orthorhombic Zn₂BeO₃ [#44], Al_Be by HSE06 hybrid DFT => (+1/0) level relative to the valence band maximum 3.52 eV, donor ionization energy (+1/0) 0.06 eV
Ta₂Ni(110) deposited on TeO₂(101) by r2SCAN+rVV10 (remark: this method failed a lab check: work of separation) => separation work 4.90 J/m2